Within DFT-LDA, hafnium carbide (HfC) [P63mc, #186] is found to have a unit-cell volume of 111.0 Å³, a number of formula units Z of 4 and a volume per atom of 13.88 Å³.
NbCo2 [Fd-3m] was studied in r²SCAN+rVV10, where its unit-cell volume equals 294.9 Å³, its number of formula units Z equals 8 and its volume per atom equals 12.29 Å³.
Within TM, Sc2RuCd2 [I4/mmm] is found to have a unit-cell volume of 191.9 Å³ and a number of formula units Z of 2.
Ca3EuGe2As4 [Cm, #8] was studied in r²SCAN, where its unit-cell volume equals 494.5 Å³ and its number of atoms in the cell equals 20.
ordered YSc1.5Al0.5N3 [P3m1, #156] was studied in SevenNet-l3i5 (machine-learned potential), where its unit-cell volume (12 atoms) equals 145.2 Å³.
Within r²SCAN, Li2HgBr4 [I-4, #82] is found to have a unit-cell volume of 409.0 Å³ and a number of atoms in the cell of 14.
Within r²SCAN, CdTh(PO4)2 [P-1, #2] is found to have a unit-cell volume (24 atoms) of 283.9 Å³.
MnNiSSe [Pmc21, #26] was studied in DFT-LDA, where its unit-cell volume equals 132.0 Å³, its number of atoms in the cell equals 8 and its volume per atom equals 16.50 Å³.
Within r²SCAN, half-Heusler ScRhTe is found to have a unit-cell volume (12 atoms) of 247.9 Å³.
Within r²SCAN+rVV10, La6WO12 [R-3] is found to have a unit-cell volume (hexagonal axes, Z = 3) of 904.0 Å³.
AgH4Te [C2/m] was studied in r²SCAN+rVV10, where its unit-cell volume equals 374.9 Å³, its number of atoms in the cell equals 24 and its volume per atom equals 15.62 Å³.
Within r²SCAN+SOC, MgAuSb [F-43m, #216] is found to have a unit-cell volume (12 atoms) of 270.0 Å³.
KTaO3 [Pm-3m] was studied in BLYP, where its unit-cell volume (Z = 1) equals 66.76 Å³.
Within optB88-vdW, TiSnGe2Se6 [R3, #146] is found to have a unit-cell volume (hexagonal axes) of 776.1 Å³, a number of formula units Z of 3 and a volume per atom of 25.87 Å³.
Ta2NbP3 [P-62m, #189] was studied in r²SCAN, where its unit-cell volume equals 107.3 Å³, its number of formula units Z equals 1 and its volume per atom equals 17.88 Å³.
Within r²SCAN+U+rVV10, CoThCl6 [P21/c] is found to have a unit-cell volume of 1648 Å³, a number of atoms in the cell of 64 and a volume per atom of 25.75 Å³.
ZnIn2SnO6 [R-3, #148] was studied in GGA-PBEsol, where its unit-cell volume (hexagonal axes) equals 371.7 Å³ and its number of atoms in the cell equals 30.
HfTa2NbC4 [P-1, #2] was studied in GGA-PBEsol, where its unit-cell volume (Z = 1) equals 89.91 Å³.
GdB2C2 [P4/mbm] was studied in r²SCAN, where its unit-cell volume equals 104.6 Å³ and its number of formula units Z equals 2.
Within r²SCAN+D3(BJ), C6H2F4O2 [P21/c, #14] is found to have a unit-cell volume (Z = 2) of 290.3 Å³.
Within GGA-PBEsol, AlCu [P3m1] is found to have a unit-cell volume (4 atoms) of 53.92 Å³.
BaMgAsH [P4/nmm, #129] was studied in r²SCAN, where its unit-cell volume equals 185.7 Å³, its number of atoms in the cell equals 8 and its volume per atom equals 23.21 Å³.
Ca6PdIn3 [P21/m, #11] was studied in r²SCAN, where its unit-cell volume equals 577.0 Å³ and its number of formula units Z equals 2.
Rb3TaF7 [Cm, #8] was studied in r²SCAN, where its unit-cell volume equals 428.6 Å³ and its number of formula units Z equals 2.
Within r²SCAN, YPb [Cmcm] is found to have a unit-cell volume of 232.3 Å³, a number of atoms in the cell of 8 and a volume per atom of 29.03 Å³.
Within r²SCAN-L, Ag8GeS6 [Pna21] is found to have a unit-cell volume of 1228 Å³ and a number of formula units Z of 4.
Within r²SCAN, Hf2NiBe [Amm2, #38] is found to have a unit-cell volume of 126.0 Å³, a number of atoms in the cell of 8 and a volume per atom of 15.75 Å³.
Within DFT-LDA, wurtzite magnesium selenide is found to have a unit-cell volume (4 atoms) of 101.7 Å³.
Cd7S2Se3Te2 [R3m, #160] was studied in HSE, where its unit-cell volume (hexagonal axes) equals 1246 Å³ and its number of formula units Z equals 3.
As4S2TeSeCl4 [Cm] was studied in HSE06+D3, where its unit-cell volume equals 632.1 Å³ and its number of formula units Z equals 2.
La2Sb [P4/nmm, #129] was studied in r²SCAN, where its unit-cell volume (Z = 2) equals 201.0 Å³ and its volume per atom equals 33.49 Å³.
α-Ga4GeO8 was studied in r²SCAN, where its unit-cell volume (26 atoms) equals 283.7 Å³.